HgNb<sub>3</sub> (space group #129) | r2SCAN meta-GGA | volume of the conventional unit cell 150.9 Å³ | number of atoms in the cell 8
α′-InAg<sub>3</sub> | r2SCAN meta-GGA | volume of the conventional unit cell 73.36 Å³ | number of formula units Z 1
CuHg(SeO3)2 (space group P21/c) | vdW-DF2 | cell volume 652.8 Å³ | number of atoms in the cell 40
Sn<sub>2</sub>Hf<sub>5</sub>C<sub>3</sub> (space group #166) | r2SCAN meta-GGA | volume of the conventional unit cell (hexagonal axes, 30 atoms) 490.5 Å³
MgSbF5 (space group Cmcm) | r2SCAN+rVV10 | unit cell volume (Z = 4) 363.4 Å³
thortveitite-type V<sub>2</sub>Cd<sub>2</sub>O<sub>7</sub> | HSE06 hybrid DFT | volume of the conventional unit cell (Z = 2) 311.9 Å³ | volume per atom 14.18 Å³
Ti<sub>6</sub>BSn<sub>2</sub> (space group #189) | DFT (PBE) | conventional cell volume (Z = 1) 153.0 Å³
HfCa<sub>2</sub>O<sub>4</sub> (space group #55) | vdW-DF-C09 | unit cell volume (Z = 2) 181.3 Å³
Pr2O2Se (space group P-3m1) | r2SCAN meta-GGA | unit cell volume 97.32 Å³ | number of atoms in the cell 5
AuAg<sub>7</sub> (space group #225) | r2SCAN meta-GGA | volume of the conventional unit cell 553.6 Å³ | number of atoms in the cell 32 | volume per atom 17.30 Å³
Y2CrB6 (space group Pbam) | r2SCAN meta-GGA | unit-cell volume (Z = 4) 383.0 Å³
MnLaB<sub>4</sub> (space group #65) | r2SCAN meta-GGA | volume of the conventional unit cell 265.0 Å³ | number of formula units Z 4 | volume per atom 11.04 Å³